DFT results

We ran r2SCAN+rVV10 on AgCdInSe3 (Cm) and found that its hole mass (along b) is 0.22 m_e, its hole mass (along c) is 1.4 m_e and its hole mass (normal to the bc plane) is 30 m_e.
We ran r2SCAN meta-GGA on Ca₂O₈Sb₂ (P1̄) and found that its bulk modulus is 102 GPa.
When Mg2Sc3S5 (I4/mmm) is calculated with r2SCAN+rVV10, the shear modulus is 58 GPa and the Young's modulus is 145 GPa.
When Mn₃Se₆Ti (R3) is calculated with r2SCAN meta-GGA, the site moments (Ti) is 0.51 μB.